Computed values

tetragonal Y4ScNi2Bi intermetallic in I4/mcm by r²SCAN => net moment per formula unit 0.00 μB
monoclinic Sn2OF5 in C2/m by r²SCAN+rVV10 => net moment per formula unit 0.00 μB
orthorhombic MoMn2FeB (molybdenum manganese iron boride) in Cmcm by r²SCAN => net moment per formula unit 0.00 μB
orthorhombic MgNiCu intermetallic in Imma by r²SCAN => net moment per formula unit 0.00 μB